Computed values

Formula, Symmetry, System, Method, Result
Ag₃Cu₇, P4mm, -, DFT-PBEsol, density of states within about 0.2 eV of the Fermi energy 0.300 states/eV per atom
YScAg₂, P4/mmm, on the lattice of YScCu2, r2SCAN+D3(BJ), "density of states within about 0.2 eV of the Fermi energy 0.654 states/eV per atom; mean Fermi speed 4.633 10⁵ m/s; Drude plasma energy ħω_p averaged over directions 5.159 eV; ħω_p,ab 5.452 eV; unscreened plasma frequency along c 4.519 eV; ρ × λ (directional average) 10.86 10⁻¹⁶ Ω m²"
InAu₂Sb(112̄0) surface, R3̄m, 10.4 Å film, DFT (r2SCAN), density of states within about 0.2 eV of the Fermi energy 0.496 states/eV per atom
CePdP, P6₃/mmc, -, DFT-PBEsol, density of states within about 0.2 eV of the Fermi energy 2.697 states/eV per atom; spin polarisation of the electronic states near the Fermi level 75.44 %; maximum spin magnetic moment on a single atom 0.738 μ_B
Sc₂AsTe, P6₃/mmc, -, MN15-L, density of states within about 0.2 eV of the Fermi energy 0.483 states/eV per atom
IrAl₇, Pmmm, -, DFT (LDA), density of states within about 0.2 eV of the Fermi energy 0.297 states/eV per atom
Sc₂Cu₆Ge, C2/m, +1.5% uniaxial strain along [100], AM05, density of states within about 0.2 eV of the Fermi energy 0.547 states/eV per atom
Mg4ZrAg, P4/mmm, -, AM05+SOC, density of states within about 0.2 eV of the Fermi energy 0.530 states/eV per atom
Sr₂Ni₄GeSi, P3̄m1, -, WC, density of states within about 0.2 eV of the Fermi energy 0.621 states/eV per atom
Ti₅CrSn₂O, Cm, -, DFT (r2SCAN), density of states within about 0.2 eV of the Fermi energy 0.776 states/eV per atom
Au₃GaAlSb₅, R3m, -, r2SCAN+SOC, density of states within about 0.2 eV of the Fermi energy 0.509 states/eV per atom
ordered Mg₀.₈Zn₀.₂In(101) surface, P4/mmm, 9.4 Å film, HISS, density of states within about 0.2 eV of the Fermi energy 0.303 states/eV per atom
bcc Ta, -, +3.38% shear strain between [001] and [110], BEEF-vdW, density of states within about 0.2 eV of the Fermi energy 1.406 states/eV per atom; mean Fermi speed 5.643 10⁵ m/s; ΔE vs. the undeformed cell 4.725 meV per atom; shear stress 2.536 GPa
ZrTaSnS₆, Cm, "+1% biaxial strain in the (001) plane, other dimensions held", rev-vdW-DF2, "density of states within about 0.2 eV of the Fermi energy 0.272 states/eV per atom; ΔE vs. the undeformed cell 1.150 meV per atom; average in-plane normal stress (+ tensile, − compressive) 0.925 GPa"
YMn₂O₆, P3̄1m, -, hybrid DFT (HSE06), density of states within about 0.2 eV of the Fermi energy 0.340 states/eV per atom; spin polarisation of the electronic states near the Fermi level 100 %; maximum spin magnetic moment on a single atom 2.555 μ_B
NiAu, P4/nmm, at 8 GPa, WC, density of states within about 0.2 eV of the Fermi energy 1.017 states/eV per atom; mean Fermi speed 2.424 10⁵ m/s; spin polarisation of the electronic states near the Fermi level -59.45 %; maximum spin magnetic moment on a single atom 0.481 μ_B